First-principles data

| crystal | symmetry | functional | result |
|---|---|---|---|
| Sc3In3ZrSe8 | R-3m | r2SCAN+rVV10 | nearest neighbours (Sc–Se) 2.70 Å; nearest neighbours (Zr–Se) 2.71 Å; nearest neighbours (In–Se) 3.16 Å |
| La₂NI₂F | Ibam, #72 | r2SCAN+rVV10 | nearest neighbours (La–N) 2.33 Å; nearest neighbours (La–F) 2.58 Å; nearest neighbours (La–I) 3.37 Å |
| Ni₂RhIr | Pmm2, #25 | r2SCAN | nearest neighbours (Ni–Ir) 2.49 Å; nearest neighbours (Ni–Rh) 2.51 Å |
| Rb₃NaMn₂Br₈ | P3̄m1, #164 | r2SCAN+U+rVV10 | nearest neighbours (Mn–Br) 2.44 Å; nearest neighbours (Na–Br) 2.84 Å; nearest neighbours (Rb–Br) 3.25 Å |
| Tl₃Mg₂MnCl₉ | P3̄m1, #164 | r2SCAN+U+rVV10 | nearest neighbours (Mg–Cl) 2.47 Å; nearest neighbours (Mn–Cl) 2.50 Å; nearest neighbours (Tl–Cl) 3.50 Å |
| Cs₂Rb₄Au₂O | I4/mmm, #139 | r2SCAN | nearest neighbours (Rb–O) 2.67 Å; nearest neighbours (Cs–O) 2.76 Å; nearest neighbours (Cs–Au) 4.00 Å |
| Rb₆SrCl₈ | Fm3̄m, #225 | r2SCAN+rVV10 | nearest neighbours (Sr–Cl) 2.89 Å; nearest neighbours (Rb–Cl) 3.26 Å |
| Sr₂AgAuO₄ | C2/m, #12 | r2SCAN | nearest neighbours (Au–O) 2.03 Å; nearest neighbours (Ag–O) 2.09 Å; nearest neighbours (Sr–O) 2.52 Å |
| Co₂Sn₅ | C2/c, #15 | r2SCAN | nearest neighbours (Co–Sn) 2.58 Å |
| ErPd₂Ge | Pnma, #62 | r2SCAN | nearest neighbours (Pd–Ge) 2.50 Å; nearest neighbours (Er–Ge) 2.97 Å |
| ScRhAl₂ | Cmcm, #63 | r2SCAN | nearest neighbours (Rh–Al) 2.51 Å; nearest neighbours (Sc–Rh) 2.64 Å |
| C13H14N2O6 | P1 | r2SCAN+rVV10 | nearest neighbours (H–O) 0.98 Å; nearest neighbours (H–N) 1.03 Å; nearest neighbours (C–H) 1.08 Å; nearest neighbours (C–O) 1.22 Å; nearest neighbours (N–N) 1.29 Å; nearest neighbours (C–N) 1.33 Å |
| Ni₅Al₂Ge | I4/mmm, #139 | r2SCAN | nearest neighbours (Ni–Al) 2.45 Å; nearest neighbours (Ni–Ge) 2.50 Å; nearest neighbours (Ni–Ni) 2.50 Å |
| NbCoCuGa | F-43m | r2SCAN | nearest neighbours (Co–Ga) 2.59 Å; nearest neighbours (Nb–Cu) 2.59 Å |
| C₄H₅O₂N₃ | P2₁, #4 | r2SCAN+rVV10 | nearest neighbours (H–N) 1.01 Å; nearest neighbours (C–H) 1.08 Å; nearest neighbours (C–O) 1.26 Å; nearest neighbours (C–N) 1.32 Å; nearest neighbours (C–C) 1.39 Å |
| Ca2Ag15In2 | R-3m | r2SCAN | nearest neighbours (Ag–Ag) 2.77 Å; nearest neighbours (In–In) 2.92 Å; nearest neighbours (Ca–Ag) 3.34 Å |
| Zr₃Ag₂Ga₄ | C2/m, #12 | r2SCAN | nearest neighbours (Ga–Ga) 2.53 Å; nearest neighbours (Ag–Ga) 2.54 Å; nearest neighbours (Zr–Ga) 2.90 Å |
| Mg₂Ag₇Sn₂Bi | Cmmm, #65 | r2SCAN | nearest neighbours (Mg–Ag) 2.82 Å; nearest neighbours (Ag–Sn) 2.87 Å; nearest neighbours (Ag–Bi) 2.98 Å |
| C₈H₁₂ClN₃O₃S | P2₁, #4 | r2SCAN+rVV10 | nearest neighbours (H–Cl) 2.07 Å |
| Sc4RhZnGa2 | R-3m | r2SCAN | nearest neighbours (Sc–Rh) 2.79 Å; nearest neighbours (Sc–Ga) 2.83 Å; nearest neighbours (Sc–Zn) 2.89 Å |
| KLi₂AcCl₆ | R3, #146 | r2SCAN+rVV10 | nearest neighbours (Li–Cl) 2.48 Å; nearest neighbours (Ac–Cl) 2.90 Å; nearest neighbours (K–Cl) 3.01 Å |
| Na5Er4Si4O16F | I-4 | r2SCAN | nearest neighbours (Si–O) 1.62 Å; nearest neighbours (Er–O) 2.23 Å; nearest neighbours (Na–O) 2.30 Å; nearest neighbours (Er–F) 2.46 Å |
| Sr₂ZnAl₃ | Cm, #8 | r2SCAN | nearest neighbours (Zn–Al) 2.72 Å; nearest neighbours (Al–Al) 2.76 Å; nearest neighbours (Sr–Al) 3.23 Å; nearest neighbours (Sr–Zn) 3.25 Å |
| RhGeTe | Pbca, #61 | r2SCAN | nearest neighbours (Rh–Ge) 2.45 Å; nearest neighbours (Rh–Te) 2.69 Å |